Calculated properties

* K2Mg2SbP [P4mm]: r2SCAN+rVV10 formation enthalpy -0.75 eV atom⁻¹
* Y-type hexaferrite BaZnFe<sub>6</sub>O<sub>11</sub>: r2SCAN+U formation enthalpy -1.87 eV atom⁻¹
* TiFeGa<sub>5</sub> [P4/mmm]: r2SCAN meta-GGA formation enthalpy -0.24 eV atom⁻¹
* Cs<sub>5</sub>K<sub>3</sub>Cl<sub>8</sub> [R-3m]: r2SCAN+rVV10 formation enthalpy -2.28 eV atom⁻¹
* Sc11Nb3O24 [P1]: r2SCAN+rVV10 formation enthalpy -3.67 eV atom⁻¹
* KNiC<sub>13</sub>NF<sub>4</sub> [P1]: r2SCAN+rVV10 formation enthalpy -0.63 eV atom⁻¹
* ZrTi<sub>3</sub>As<sub>4</sub> [P3m1]: r2SCAN meta-GGA formation enthalpy -1.12 eV atom⁻¹
* BeScAlO<sub>4</sub> [Pnma], spin-paired calculation: r2SCAN+U formation enthalpy -3.50 eV atom⁻¹
* KNaTeF<sub>6</sub> [P312]: r2SCAN meta-GGA formation enthalpy -2.56 eV atom⁻¹
* GaAlBi<sub>2</sub> [R3m]: r2SCAN+rVV10 formation enthalpy 0.02 eV atom⁻¹
* barium aluminum niobate [Fm-3m]: r2SCAN meta-GGA formation enthalpy -3.23 eV atom⁻¹
* RuPt<sub>6</sub>Ni [P4/mmm]: HSE06 hybrid DFT (remark: doubtful) formation enthalpy -0.17 eV atom⁻¹